First-principles data

NiMoF6 (space group R-3), element: Li by r2SCAN+U -> mean voltage of filling it with Li 3.71 V, capacity on filling it with Li 97 mAh/g